Calculated properties

At the SG4 level, ordered IrGa₀.₅Al₀.₅ [No. 123] (constrained to the Co₂GaAl lattice) shows a density of states within about 0.2 eV of the Fermi level of 0.238 states/eV per atom and a mean Fermi velocity of 4.012 10⁵ m/s.

At the DFT-r2SCAN level, ordered AlP₀.₅As₀.₅ [No. 115] (-2.4% axial strain in the [001] direction) shows a volume of 21.5 Å³ per atom.

According to DFT-r2SCAN, Al₃Rh₂Mg [No. 63] has a wavelength (dip in reflectance) of 430 nm and a reflectance (dip in reflectance) of 27 %.

According to r2SCAN+rVV10, Zn3BeSe4 [P-43m] has a bulk modulus of 71 GPa.

At the DFT-r2SCAN level, BiAgSrBa [No. 216] (ε_biax = -1% in the (111) plane) shows a lattice constant a of 8.202 Å, a density of 6.524 g/cm³, a mean distance to the nearest neighbour of 3.533 Å, a shortest distance from Sr to its first shell of neighbours of 3.527 Å, a longest distance from Sr to its first shell of neighbours of 3.625 Å and a strain normal to the (111) plane of 0.868 %.

According to DFT-r2SCAN, MnSi₂ (manganese disilicide) [No. 123] has a formation energy of 0.08 eV per atom.

At the r2SCAN with spin–orbit coupling level, p-type conduction in AlGaZnO₄ [No. 74] shows a Seebeck coefficient at 900 K (doping 1e+18 per cm³) of 902 μV/K, a Seebeck coefficient at 900 K (doping 1e+19 per cm³) of 704 μV/K, a Seebeck coefficient at 900 K (doping 1e+20 per cm³) of 505 μV/K and a Seebeck coefficient at 900 K (doping 1e+21 per cm³) of 308 μV/K.

At the DFT-r2SCAN level, a neutral vacant Si site (VSi) in Ni₂HfSi₂ [No. 139] (Si-rich) shows a formation energy of 2.72 eV.

According to PET-OMat-S (machine-learned potential), Ti2PdSi2 [Immm] has a lowest optical phonon at the zone centre (negative if imaginary) of 137.4 cm⁻¹.

According to DFT-r2SCAN, Hf6Nb2Mn11 [P-6m2] has a bulk modulus of 97 GPa.

According to DFT-r2SCAN, In₂Au₈Mg [No. 12] has a mean interband ε2 from 800 to 2500 nm of 52.

According to DFT-HSE06, BiLi₄Cs₂As [No. 25] has a calculated least direct gap of 0.93 eV, a calculated band gap with spin-orbit coupling of 0.75 eV and a calculated least direct gap with spin-orbit coupling of 0.75 eV.